compound; symmetry; theory; cell volume V [Å³]; number of atoms in the cell
TeAsBr; C2/m; vdW-DF-cx; 332.9; 12